First-principles data

Crystal	Symmetry	Method	Remark	Result
ScGa2CrO6	R3	LDA+U	another spin order may be lower	net magnetic moment 3.0 μB/formula unit
Ta4FeSi	P4/mcc	r2SCAN	-	magnetic moment 0.00 μB per formula unit
Ta5Mo4Ni	P4/mmm	r2SCAN	-	total moment μ_tot 0.00 μB per formula unit
BaLaNiRuO6	I-4	HSE06	other calculations of this phase find no net moment	net magnetic moment 5.0 μB/formula unit
Li2PdPt	Pnma	r2SCAN+rVV10	-	net moment per formula unit 0.00 μB
Rb2RuBr6	Fm-3m	r2SCAN+rVV10	-	net magnetisation per formula unit 2.00 μB
alpha-zinc metaphosphate	-	r2SCAN	-	total spin moment 0.00 μB per formula unit
GdGa3O6	Cm	PBE	another spin order may be lower	magnetic moment 7.0 μB per formula unit
KNiRhF6	F-43m	r2SCAN+U	-	total magnetic moment 0.00 μB per formula unit
Al72PO72N23	P3m1	r2SCAN	-	total spin moment 0.00 μB per formula unit
Cu5As2O10	P-1	r2SCAN	doubtful; other calculations of this phase find no net moment	magnetic moment 3.00 μB/formula unit
MgRuO4	Pnc2	r2SCAN	-	net magnetic moment 0.00 μB per formula unit
Hf2Ga3C4	P63/mmc	LDA	-	net magnetic moment 0.00 μB per formula unit
Ta2C3	I-43d	r2SCAN	-	net magnetic moment 0.00 μB/formula unit
thallium(I) orthovanadate	I-43m	r2SCAN+rVV10	-	net magnetic moment 0.00 μB/formula unit
MnF2	Fm-3m	r2SCAN+U	-	net moment 0.00 μB/formula unit
CrSbSe	P213	r2SCAN	-	total spin moment per formula unit 3.0 μB
Tl5Nb2S4Br9	Immm	r2SCAN+rVV10	-	total moment μ_tot 0.00 μB per formula unit
Fe3NiGa12	Amm2	HSE06	another spin order may be lower	total spin moment 2.00 μB per formula unit
Sb3AsI12Br8Cl24	P-1	r2SCAN+D4	-	total spin moment 0.00 μB per formula unit
Fe2P2S3Se3	Cm	LDA	another spin order may be lower	total magnetic moment 7.60 μB per formula unit
Hf2TiB4	Immm	r2SCAN	-	magnetic moment per formula unit 0.00 μB
YNbN2	R-3m	PBE	-	total spin moment 0.00 μB/formula unit
As2O3	P2/c	PBE	-	net magnetisation per formula unit 0.00 μB